Computed values

[hybrid DFT (HSE06)] sarcopside-type Mg3(PO4)2: cell volume V (26 atoms) = 287.3 Å³
[DFT (PBEsol)] TiNi2Al5 (space group Cm): cell volume V = 222.6 Å³, number of atoms in the cell = 16, volume per atom = 13.91 Å³
[DFT (PBEsol)] Mg2TlAlI8 (space group Cmmm): cell volume V = 880.1 Å³, number of atoms in the cell = 24
[EAM (force field)] Fe2CoPd (space group Pmma, no. 51) (remark: doubtful: it relaxed to a cell whose proportions differ from the given one's by over 8%): cell volume V = 195.4 Å³, number of atoms in the cell = 16